Na2AgTl3S6 (C2/m), +2.25% biaxial strain in the (001) plane by SCAN+rVV10 -> strain energy per atom 6.569 meV/atom, mean biaxial stress (tension positive) 2.265 GPa
tungsten disulphide, two-dimensional structure, ε_biax = +1% in plane by WC -> strain energy per atom 3.146 meV/atom, mean in-plane 2D stress (positive = tensile) 1.715 N/m
intermetallic Ag12CuIn3 (P4/mmm, #123), +1.2% [110] uniaxial strain by PET-OMAD-S (machine-learned potential) -> strain energy per atom 0.542 meV/atom, σ (uniaxial, tension positive) 0.854 GPa
vanadium cobalt antimonide (V4Co5Sb5) (I-4, #82), (100)-plane biaxial strain: +1% by PBEsol -> strain energy per atom 2.656 meV/atom, mean biaxial stress (tension positive) 2.602 GPa
Zr3GeO8 (I-42m, #121), +0.8% [001] uniaxial strain by PBEsol -> strain energy per atom 0.559 meV/atom, σ (uniaxial, tension positive) 2.292 GPa
intermetallic YSc4Ir5 (P4/mmm, #123), (001)-plane biaxial strain: +1.6% by PBEsol (remark: doubtful: the k-mesh, or the interpolation on it, may be too coarse) -> strain energy per atom 7.843 meV/atom, mean biaxial stress (tension positive) 4.038 GPa
yttrium ruthenate pyrochlore, -1.5% [001] uniaxial strain by PBEsol (remark: doubtful) -> strain energy per atom 1.967 meV/atom, σ (uniaxial, tension positive) -3.475 GPa
tetraarsenic triselenide (R-3m, #166), uniaxially strained by +1.5% along [1-100], zero transverse strain by BEEF-vdW -> strain energy per atom 1.614 meV/atom, σ (uniaxial, tension positive) 1.408 GPa
Pb2SSe (C2/m, #12), (001) biaxial strain, ε_∥ = -3%, ε_⊥ = 0 by PET-OMAD-S (machine-learned potential) -> strain energy per atom 21.04 meV/atom, mean biaxial stress (tension positive) -4.489 GPa
indium aluminum antimonide (InAl4Sb5) (I-4m2, #119), (001) biaxial strain, ε_∥ = -2.4%, ε_⊥ = 0 by PBEsol -> strain energy per atom 13.31 meV/atom, mean biaxial stress (tension positive) -3.102 GPa
Zn2GaPN4 (I-4), +3% biaxial strain in the (001) plane by LDA -> strain energy per atom 14.60 meV/atom, mean biaxial stress (tension positive) 7.253 GPa
rock salt tin(II) telluride (Fm-3m, #225), -0.75% [001] uniaxial strain by LDA -> strain energy per atom 0.815 meV/atom, σ (uniaxial, tension positive) -1.160 GPa
Cd2SeTe (P-4m2), -0.75% uniaxial strain along [001] by LDA -> strain energy per atom 0.141 meV/atom, σ (uniaxial, tension positive) -0.195 GPa
C10H8N2 (P21/c), +1% uniaxial strain along [001] by r2SCAN+D3(BJ) -> strain energy per atom 0.009 meV/atom, σ (uniaxial, tension positive) 0.109 GPa
zirconium titanium platinum silicide (ZrTi2Pt3Si3) (P3m1, #156), (0001) biaxial strain, ε_∥ = +2%, ε_⊥ = 0 by SCAN+rVV10 -> strain energy per atom 17.64 meV/atom, mean biaxial stress (tension positive) 7.849 GPa
Zn5HgS4Te2 (R3, #146), shear strain of +1.5% between the [11-20] and [0001] directions by PBEsol -> strain energy per atom 0.346 meV/atom, τ 0.322 GPa
TaCu3S3Te (R3m, #160), shear strain of +1.12% between the [0001] and [1-100] directions by r2SCAN -> strain energy per atom 0.287 meV/atom, τ 0.372 GPa
intermetallic FePtNi14 (Amm2, #38), (100) biaxial strain, ε_∥ = -2.25%, ε_⊥ = 0 by EAM (force field) -> strain energy per atom 16.99 meV/atom, mean biaxial stress (tension positive) -11.58 GPa
cesium rubidium lithium phosphide (Cs3RbLi2P2) (Pm, #6), uniaxially strained by +3% along [100], zero transverse strain by r2SCAN -> strain energy per atom 2.092 meV/atom, σ (uniaxial, tension positive) 0.618 GPa
Ga7N2P2As3 (R3m, #160), (0001)-plane biaxial strain: -0.75% by r2SCAN -> strain energy per atom 1.254 meV/atom, mean biaxial stress (tension positive) -1.477 GPa
α-silver gallium oxide (R-3m, #166), shear strain of +2.25% between the [1-100] and [11-20] directions by rMS-RPBEl -> strain energy per atom 0.985 meV/atom, τ 1.321 GPa
Al3GaN2P2 (Pm, #6), +1.5% [001] uniaxial strain by LDA -> strain energy per atom 1.683 meV/atom, σ (uniaxial, tension positive) 2.573 GPa
SiGe (Amm2), +1.5% shear strain between [100] and [001] by revTPSS -> strain energy per atom 1.039 meV/atom, τ 1.034 GPa
orthorhombic barium disilicide (Pnma, #62), (010) biaxial strain, ε_∥ = +1.6%, ε_⊥ = 0 by PBEsol -> strain energy per atom 3.332 meV/atom, mean biaxial stress (tension positive) 1.156 GPa
magnesium cadmium mercury selenide (MgCdHg2Se4) (P3m1, #156), (0001)-plane biaxial strain: -1% by PET-OMAD-S (machine-learned potential) -> strain energy per atom 1.329 meV/atom, mean biaxial stress (tension positive) -0.760 GPa
scandium zirconium tantalum nitride (Sc2ZrTaN4) (P2/m, #10), +1.5% [001] uniaxial strain by PET-OMat-S (machine-learned potential) -> strain energy per atom 2.717 meV/atom, σ (uniaxial, tension positive) 5.173 GPa
ZnCu2GeTe4 (I-4, #82), (001)-plane biaxial strain: -1% by PBEsol -> strain energy per atom 1.144 meV/atom, mean biaxial stress (tension positive) -0.714 GPa
aluminum bismuth oxide (AlBiO3) (C2/m, #12), (001)-plane biaxial strain: +1% by MS1 -> strain energy per atom 0.906 meV/atom, mean biaxial stress (tension positive) 1.655 GPa
TiGeSi2O8 (Immm, #71), (001)-plane biaxial strain: -1.6% by r2SCAN -> strain energy per atom 12.05 meV/atom, mean biaxial stress (tension positive) -14.16 GPa
Li4RaSb2 (R-3m), +1% biaxial strain in the (0001) plane, other dimensions held by r2SCAN -> strain energy per atom 1.263 meV/atom, mean biaxial stress (tension positive) 0.770 GPa
intermetallic Co2IrNi3Ga2 (P-4m2, #115), (001) biaxial strain, ε_∥ = +1.5%, ε_⊥ = 0 by CHGNet 0.3.0 (machine-learned potential) (remark: doubtful: it relaxed to a cell whose proportions differ from the given one's by over 8%) -> strain energy per atom 6.247 meV/atom, mean biaxial stress (tension positive) 5.584 GPa
Cd5HgS3Te3 (Cm), -0.8% biaxial strain in the (001) plane by PBEsol -> strain energy per atom 0.868 meV/atom, mean biaxial stress (tension positive) -0.503 GPa